| Formula | Space group | Case | Method | Result |
|---|---|---|---|---|
| Cr3V | Immm | - | HSE06 | lowest Γ-point phonon frequency excluding acoustic modes (imaginary reported as negative) 225.6 cm^-1 |
| ordered Mg1.5Cd0.5OS | C2 | lattice fixed to that of Mg3ZnO2S2 | PBEsol | lowest Γ-point phonon frequency excluding acoustic modes (imaginary reported as negative) 78.23 cm^-1; mean high-frequency relative permittivity 4.581; long-wavelength index of refraction (isotropic average) 2.140 |
| TiHfNS | R3m | - | PBEsol | lowest Γ-point phonon frequency excluding acoustic modes (imaginary reported as negative) 184.9 cm^-1; basal-plane ρ_e-ph at room temperature 29.95 uOhm cm; phonon contribution to the c-axis resistivity at room temperature 25.72 uOhm cm; EPC constant λ 0.695; mean free path l_e of conduction electrons at room temperature 3.480 nm |
| barium silicide (BaSi2) | P4_332 | -1% (111) biaxial strain | HSE06 | lowest Γ-point phonon frequency excluding acoustic modes (imaginary reported as negative) 57.72 cm^-1 |
| TiCoPtAl | I-4m2 | - | PET-OMat-S (machine-learned potential) | lowest Γ-point phonon frequency excluding acoustic modes (imaginary reported as negative) 109.1 cm^-1 |
| Bi4Ga4CdSe | R3m | - | PET-OMat-S+D3(BJ) (machine-learned potential) | lowest Γ-point phonon frequency excluding acoustic modes (imaginary reported as negative) 19.80 cm^-1 |
| CaCu | Cmcm | - | BEEF-vdW | lowest Γ-point phonon frequency excluding acoustic modes (imaginary reported as negative) 107.6 cm^-1 |
| CsCl2 | C2/m | - | BEEF-vdW | lowest Γ-point phonon frequency excluding acoustic modes (imaginary reported as negative) 22.39 cm^-1 |